First-principles data

r2SCAN+rVV10 run on Be3Sb2P4 (P1, No. 1) finished: unit-cell volume (63 atoms) = 1193 Å³
r²SCAN run on Ba2ZnIn (Fm-3m, No. 225) finished: unit-cell volume = 587.7 Å³, number of atoms in the cell = 16
r²SCAN run on Au6InGe2 (C2/m, No. 12) finished: unit-cell volume (Z = 2) = 356.0 Å³
r2SCAN+rVV10 run on LiSrAlF6 (P-31c) finished: unit-cell volume (Z = 2) = 225.0 Å³
PBEsol run on W2MoSi6 (C222, No. 21) finished: unit-cell volume = 239.9 Å³, number of atoms in the cell = 18
HISS run on CaPtCu2 (R3m) finished: unit-cell volume (hexagonal axes, 12 atoms) = 232.8 Å³
r²SCAN run on KCs2F3 (I4/mmm) finished: unit-cell volume = 375.5 Å³, number of formula units Z = 2, volume per atom = 31.29 Å³
r²SCAN run on YN (P63/mmc, No. 194) finished: unit-cell volume (Z = 2) = 58.16 Å³
SevenNet-l3i5 (machine-learned potential) run on AgLaNCl (R3m) finished: unit-cell volume (hexagonal axes, 12 atoms) = 253.6 Å³
r²SCAN run on Th2CN (R-3m, No. 166) finished: unit-cell volume (hexagonal axes, 12 atoms) = 220.9 Å³, volume per atom = 18.41 Å³
LDA run on Ni3TeP3Cl3 (R3, No. 146) finished: unit-cell volume (hexagonal axes) = 581.7 Å³, number of formula units Z = 3
revTPSS run on ErAu2 (I4/mmm, No. 139) finished: unit-cell volume = 118.3 Å³, number of atoms in the cell = 6